Q: What does DFT (r2SCAN) give for BaSnF6 (barium tin fluoride) (R-3) (for T = 300 K)?
A: The frequency below which phonons contribute 50% of κ_L in 100 nm grains is 65 cm-1 and the frequency below which phonons contribute 90% of κ_L in 100 nm grains is 241 cm-1.

Q: What does optPBE-vdW give for a slab cut parallel to the (100) plane of Ca2CuFeO3S (approximately 8 Å thick, with Co on the outermost Fe sites)?
A: The net magnetic moment μ is 0.46 μB per atom.